DFT results

1. sodium octaborate (P2<sub>1</sub>/c): PBE unit cell volume 1036 Å³, number of atoms in the cell 92, volume per atom 11.26 Å³
2. Al6 Mo1 Ti1 (P4/mmm): r2SCAN unit cell volume 121.1 Å³, number of atoms in the cell 8
3. Pt2Si (P-62m): r2SCAN unit cell volume (Z = 3) 131.1 Å³, volume per atom 14.56 Å³
4. Co2 Nb1 Ru1 (P4/mmm): WC unit cell volume (Z = 1) 50.34 Å³, volume per atom 12.59 Å³
5. chalcopyrite zinc silicon diarsenide: r2SCAN unit cell volume 343.4 Å³, number of atoms in the cell 16
6. Ge1 Pt2 Si1 (P2<sub>1</sub>/m): MACE-MPA-0 (machine-learned potential) unit cell volume 127.6 Å³, number of formula units Z 2, volume per atom 15.95 Å³
7. orthorhombic perovskite silver metaniobate (Pbcm): HSE06 unit cell volume 490.4 Å³, number of atoms in the cell 40, volume per atom 12.26 Å³
8. Cu1 Rh1 Si2 Y1 (I-4m2): r2SCAN-L unit cell volume 160.9 Å³, number of atoms in the cell 10